{"compound": "tetragonal Cr3Pd12Ga", "space_group": "P4/mmm, #123", "method": "r²SCAN", "energy above the convex hull [meV per atom]": 13, "cohesion energy [eV per atom]": 4.14, "electronic density of states at the Fermi level N(E_F) [per eV per atom]": 1.18, "unrenormalised electronic heat capacity coefficient [mJ/(mol K²)]": 44.6, "density ρ [g/cm3]": 10.6}
{"compound": "Ba4Sr5", "space_group": "I4/mmm", "method": "r²SCAN", "energy above the convex hull [meV per atom]": 19, "cohesion energy [eV per atom]": 1.90, "electronic density of states at the Fermi level N(E_F) [per eV per atom]": 1.10, "unrenormalised electronic heat capacity coefficient [mJ/(mol K²)]": 23.40, "density ρ [g/cm3]": 2.95}
{"compound": "HfNb3Mn8", "space_group": "Cm", "method": "r²SCAN", "energy above the convex hull [meV per atom]": 0.0, "cohesion energy [eV per atom]": 4.38, "electronic density of states at the Fermi level N(E_F) [per eV per atom]": 0.77, "unrenormalised electronic heat capacity coefficient [mJ/(mol K²)]": 21.6, "density ρ [g/cm3]": 8.29, "formation energy E_f calculated with spin–orbit coupling (SOC) [eV per atom]": -0.090}
{"compound": "TmNiSi2", "space_group": "Cmcm", "method": "r²SCAN", "energy above the convex hull [meV per atom]": 0.0, "electronic density of states at the Fermi level N(E_F) [per eV per atom]": 0.32, "unrenormalised electronic heat capacity coefficient [mJ/(mol K²)]": 3.00, "density ρ [g/cm3]": 7.54}
{"compound": "A-site-ordered perovskite HoCu3Mn4O12", "method": "r2SCAN+U", "energy above the convex hull [meV per atom]": 6, "electronic density of states at the Fermi level N(E_F) [per eV per atom]": 0.14, "unrenormalised electronic heat capacity coefficient [mJ/(mol K²)]": 6.8, "density ρ [g/cm3]": 6.69, "total magnetic moment without the 4f contribution [μB per formula unit]": 10.00}
{"compound": "V2FePt", "space_group": "P4/mmm", "method": "r²SCAN", "energy above the convex hull [meV per atom]": 185, "cohesion energy [eV per atom]": 5.17, "electronic density of states at the Fermi level N(E_F) [per eV per atom]": 0.70, "unrenormalised electronic heat capacity coefficient [mJ/(mol K²)]": 6.64, "density ρ [g/cm3]": 11.27, "formation energy E_f calculated with spin–orbit coupling (SOC) [eV per atom]": -0.241}
{"compound": "PdCuAu2", "space_group": "Fm-3m", "method": "r²SCAN", "energy above the convex hull [meV per atom]": 47, "cohesion energy [eV per atom]": 3.78, "electronic density of states at the Fermi level N(E_F) [per eV per atom]": 0.29, "unrenormalised electronic heat capacity coefficient [mJ/(mol K²)]": 2.72, "density ρ [g/cm3]": 15.08, "formation energy E_f calculated with spin–orbit coupling (SOC) [eV per atom]": -0.076}
{"compound": "Sr4GaSb4", "space_group": "P42/nmc", "method": "r2SCAN+rVV10", "energy above the convex hull [meV per atom]": 44, "cohesion energy [eV per atom]": 3.49, "electronic density of states at the Fermi level N(E_F) [per eV per atom]": 0.47, "unrenormalised electronic heat capacity coefficient [mJ/(mol K²)]": 9.99, "density ρ [g/cm3]": 4.86, "formation energy E_f calculated with spin–orbit coupling (SOC) [eV per atom]": -1.049}
{"compound": "CrRhP", "space_group": "Pnma", "method": "r²SCAN", "energy above the convex hull [meV per atom]": 0.0, "cohesion energy [eV per atom]": 4.79, "electronic density of states at the Fermi level N(E_F) [per eV per atom]": 0.13, "unrenormalised electronic heat capacity coefficient [mJ/(mol K²)]": 0.93, "density ρ [g/cm3]": 7.65}
{"compound": "Sr2Rh2Ga", "space_group": "C2/c", "method": "r²SCAN", "energy above the convex hull [meV per atom]": 0.0, "cohesion energy [eV per atom]": 3.99, "electronic density of states at the Fermi level N(E_F) [per eV per atom]": 0.38, "unrenormalised electronic heat capacity coefficient [mJ/(mol K²)]": 4.55, "density ρ [g/cm3]": 6.52}
{"compound": "rhombohedral Ti6MoIn", "space_group": "R-3m, #166", "method": "r²SCAN", "energy above the convex hull [meV per atom]": 23, "cohesion energy [eV per atom]": 4.64, "electronic density of states at the Fermi level N(E_F) [per eV per atom]": 0.87, "unrenormalised electronic heat capacity coefficient [mJ/(mol K²)]": 16.40, "density ρ [g/cm3]": 5.86}
{"compound": "monoclinic La8PdZn2", "space_group": "C2/m, #12", "method": "r²SCAN", "energy above the convex hull [meV per atom]": 35, "cohesion energy [eV per atom]": 3.76, "electronic density of states at the Fermi level N(E_F) [per eV per atom]": 0.99, "unrenormalised electronic heat capacity coefficient [mJ/(mol K²)]": 25.6, "density ρ [g/cm3]": 6.62}
{"compound": "monoclinic Nb5Te8", "space_group": "C2/m, #12", "method": "r2SCAN+rVV10", "energy above the convex hull [meV per atom]": 22, "cohesion energy [eV per atom]": 4.68, "electronic density of states at the Fermi level N(E_F) [per eV per atom]": 0.34, "unrenormalised electronic heat capacity coefficient [mJ/(mol K²)]": 10.3, "density ρ [g/cm3]": 7.31, "formation energy E_f calculated with spin–orbit coupling (SOC) [eV per atom]": -0.527}
{"compound": "monoclinic Co5PdSe12", "space_group": "C2/m, #12", "method": "r2SCAN+rVV10", "energy above the convex hull [meV per atom]": 62, "cohesion energy [eV per atom]": 3.73, "electronic density of states at the Fermi level N(E_F) [per eV per atom]": 0.54, "unrenormalised electronic heat capacity coefficient [mJ/(mol K²)]": 23.0, "density ρ [g/cm3]": 6.69}
{"compound": "rhombohedral SrIrCu2", "space_group": "R3m, #160", "method": "r²SCAN", "energy above the convex hull [meV per atom]": 89, "cohesion energy [eV per atom]": 4.27, "electronic density of states at the Fermi level N(E_F) [per eV per atom]": 0.43, "unrenormalised electronic heat capacity coefficient [mJ/(mol K²)]": 4.08, "density ρ [g/cm3]": 8.24, "formation energy E_f calculated with spin–orbit coupling (SOC) [eV per atom]": -0.091}
{"compound": "tetragonal Ta2MoPt", "space_group": "P4/mmm, #123", "method": "r²SCAN", "energy above the convex hull [meV per atom]": 82, "cohesion energy [eV per atom]": 7.19, "electronic density of states at the Fermi level N(E_F) [per eV per atom]": 0.77, "unrenormalised electronic heat capacity coefficient [mJ/(mol K²)]": 7.24, "density ρ [g/cm3]": 16.34, "formation energy E_f calculated with spin–orbit coupling (SOC) [eV per atom]": -0.392}
{"compound": "RhH", "space_group": "Fm-3m", "method": "r²SCAN", "energy above the convex hull [meV per atom]": 73, "cohesion energy [eV per atom]": 3.84, "electronic density of states at the Fermi level N(E_F) [per eV per atom]": 0.50, "unrenormalised electronic heat capacity coefficient [mJ/(mol K²)]": 2.36, "density ρ [g/cm3]": 10.63}
{"compound": "BaSr2In2Sb4", "space_group": "C2/m", "method": "r2SCAN+rVV10", "energy above the convex hull [meV per atom]": 61, "cohesion energy [eV per atom]": 3.37, "electronic density of states at the Fermi level N(E_F) [per eV per atom]": 0.08, "unrenormalised electronic heat capacity coefficient [mJ/(mol K²)]": 1.80, "density ρ [g/cm3]": 5.55, "formation energy E_f calculated with spin–orbit coupling (SOC) [eV per atom]": -0.857}
{"compound": "tetragonal Ni14GaSn", "space_group": "P4/mmm, #123", "method": "r²SCAN", "energy above the convex hull [meV per atom]": 42, "cohesion energy [eV per atom]": 4.51, "electronic density of states at the Fermi level N(E_F) [per eV per atom]": 1.07, "unrenormalised electronic heat capacity coefficient [mJ/(mol K²)]": 40.5, "density ρ [g/cm3]": 9.34, "formation energy E_f calculated with spin–orbit coupling (SOC) [eV per atom]": -0.061}
{"compound": "Mg3HfPd12", "space_group": "P4/mmm", "method": "r²SCAN", "energy above the convex hull [meV per atom]": 10, "cohesion energy [eV per atom]": 4.37, "electronic density of states at the Fermi level N(E_F) [per eV per atom]": 0.82, "unrenormalised electronic heat capacity coefficient [mJ/(mol K²)]": 31.0, "density ρ [g/cm3]": 10.32, "formation energy E_f calculated with spin–orbit coupling (SOC) [eV per atom]": -0.572}
{"compound": "hexagonal BaInSn", "space_group": "P6_3/mmc, #194", "method": "r²SCAN", "energy above the convex hull [meV per atom]": 0.0, "cohesion energy [eV per atom]": 3.27, "electronic density of states at the Fermi level N(E_F) [per eV per atom]": 0.21, "unrenormalised electronic heat capacity coefficient [mJ/(mol K²)]": 1.53, "density ρ [g/cm3]": 5.87, "formation energy E_f calculated with spin–orbit coupling (SOC) [eV per atom]": -0.706}
{"compound": "ZrTaN", "space_group": "P4/nmm", "method": "r²SCAN", "energy above the convex hull [meV per atom]": 33, "cohesion energy [eV per atom]": 7.42, "electronic density of states at the Fermi level N(E_F) [per eV per atom]": 0.47, "unrenormalised electronic heat capacity coefficient [mJ/(mol K²)]": 3.30, "density ρ [g/cm3]": 10.95, "formation energy E_f calculated with spin–orbit coupling (SOC) [eV per atom]": -1.274}
{"compound": "orthorhombic Ni2TiSi", "space_group": "Cmcm, #63", "method": "r²SCAN", "energy above the convex hull [meV per atom]": 88, "cohesion energy [eV per atom]": 5.32, "electronic density of states at the Fermi level N(E_F) [per eV per atom]": 0.68, "unrenormalised electronic heat capacity coefficient [mJ/(mol K²)]": 6.40, "density ρ [g/cm3]": 6.51}
{"compound": "tetragonal Ba2CuGa4Ge3", "space_group": "P-4m2, #115", "method": "r²SCAN", "energy above the convex hull [meV per atom]": 95, "cohesion energy [eV per atom]": 3.47, "electronic density of states at the Fermi level N(E_F) [per eV per atom]": 0.35, "unrenormalised electronic heat capacity coefficient [mJ/(mol K²)]": 8.2, "density ρ [g/cm3]": 6.26}